Simulation summary

compound & system & theory & remark & result \\
\hline
amorphous La$_{2}$Si$_{2}$O$_{7}$ & lithium interstitial & HSE06 hybrid DFT & this method failed its lab check; a learned potential made the glass; the carrier often lies away from the defect & standard deviation of the (+1/0) trap level above E$_{V}$ among sites 0.40 eV \\
amorphous Al$_{2}$SiO$_{5}$ & cobalt-on-aluminum substitution & HSE06 hybrid DFT & this method failed its lab check; a learned potential made the glass; HSE06 spreads holes too much in silica & standard deviation of the (+1/0) trap level above E$_{V}$ among sites 0.28 eV; standard deviation of the (0/-1) trap level above E$_{V}$ among sites 0.43 eV \\
amorphous La$_{2}$Hf$_{2}$O$_{7}$ & fluorine-on-oxygen substitution & HSE06 hybrid DFT & this method failed its lab check; a learned potential made the glass; the carrier often lies away from the defect & standard deviation of the (+1/0) trap level above E$_{V}$ among sites 0.28 eV; standard deviation of the (0/-1) trap level above E$_{V}$ among sites 0.21 eV; standard deviation of the (+1/-1) trap level above E$_{V}$ among sites 0.11 eV \\
amorphous ZrSiO$_{4}$ & iron-on-silicon substitution & HSE06 hybrid DFT & this method failed its lab check; a learned potential made the glass; the carrier often lies away from the defect & standard deviation of the (+1/-1) trap level above E$_{V}$ among sites 0.35 eV \\
amorphous ZnSnO3 & Cl on O's site & HSE06 hybrid DFT & this method failed its lab check; a learned potential made the glass; often metastable & standard deviation of the (+1/-1) trap level above E$_{V}$ among sites 0.30 eV \\
amorphous Zr$_{2}$Al$_{2}$O$_{7}$ & silver interstitial & HSE06 hybrid DFT & this method failed its lab check; a learned potential made the glass & standard deviation of the (+2/+1) trap level above E$_{V}$ among sites 0.12 eV; standard deviation of the (+1/0) trap level above E$_{V}$ among sites 0.29 eV; standard deviation of the (0/-1) trap level above E$_{V}$ among sites 0.55 eV; standard deviation of the (+1/-1) trap level above E$_{V}$ among sites 0.28 eV \\
amorphous Al2O3 & S on Al's site & HSE06 hybrid DFT & this method failed its lab check; a learned potential made the glass & standard deviation of the (+3/+2) trap level above E$_{V}$ among sites 0.49 eV; standard deviation of the (+2/+1) trap level above E$_{V}$ among sites 0.42 eV; standard deviation of the (+1/0) trap level above E$_{V}$ among sites 0.26 eV; standard deviation of the (+3/+1) trap level above E$_{V}$ among sites 0.33 eV \\
amorphous HfSiO$_{4}$ & germanium-on-silicon substitution & HSE06 hybrid DFT & this method failed its lab check; a learned potential made the glass & standard deviation of the (0/-1) trap level above E$_{V}$ among sites 0.32 eV; standard deviation of the (-1/-2) trap level above E$_{V}$ among sites 0.39 eV; standard deviation of the (0/-2) trap level above E$_{V}$ among sites 0.31 eV \\
amorphous In$_{2}$O$_{3}$ & molybdenum-on-indium substitution & HSE06 hybrid DFT & this method failed its lab check; a learned potential made the glass; often metastable & standard deviation of the (+2/+1) trap level above E$_{V}$ among sites 0.23 eV \\
amorphous Si3N4 & interstitial Ag & HSE06 hybrid DFT & this method failed its lab check in oxides; a learned potential made the glass & standard deviation of the (+1/0) trap level above E$_{V}$ among sites 0.36 eV; standard deviation of the (0/-1) trap level above E$_{V}$ among sites 0.62 eV; standard deviation of the (+1/-1) trap level above E$_{V}$ among sites 0.45 eV \\
amorphous Sc$_{2}$O$_{3}$ & carbon interstitial & HSE06 hybrid DFT & this method failed its lab check; a learned potential made the glass & standard deviation of the (-3/-4) trap level above E$_{V}$ among sites 0.32 eV; standard deviation of the (+4/+2) trap level above E$_{V}$ among sites 0.24 eV; standard deviation of the (+2/0) trap level above E$_{V}$ among sites 0.15 eV; standard deviation of the (+1/-1) trap level above E$_{V}$ among sites 0.25 eV; standard deviation of the (0/-2) trap level above E$_{V}$ among sites 0.36 eV; standard deviation of the (-2/-4) trap level above E$_{V}$ among sites 0.19 eV \\
amorphous SrTiO3 & Si on Ti's site & HSE06 hybrid DFT & this method failed its lab check; a learned potential made the glass & standard deviation of the (+1/0) trap level above E$_{V}$ among sites 0.22 eV \\
amorphous Ta$_{2}$O$_{5}$ & iron-on-tantalum substitution & HSE06 hybrid DFT & this method failed its lab check; a learned potential made the glass & standard deviation of the (0/-1) trap level above E$_{V}$ among sites 0.29 eV; standard deviation of the (-1/-2) trap level above E$_{V}$ among sites 0.35 eV; standard deviation of the (-2/-3) trap level above E$_{V}$ among sites 0.53 eV; standard deviation of the (0/-2) trap level above E$_{V}$ among sites 0.30 eV \\
amorphous InGaZnO$_{4}$ & tellurium-on-gallium substitution & HSE06 hybrid DFT & this method failed its lab check; a learned potential made the glass & standard deviation of the (+3/+2) trap level above E$_{V}$ among sites 0.22 eV; standard deviation of the (+2/+1) trap level above E$_{V}$ among sites 0.17 eV; standard deviation of the (+3/+1) trap level above E$_{V}$ among sites 0.12 eV \\
amorphous GeO$_{2}$ & indium-on-germanium substitution & HSE06 hybrid DFT & this method failed its lab check; a learned potential made the glass & standard deviation of the (0/-1) trap level above E$_{V}$ among sites 0.12 eV \\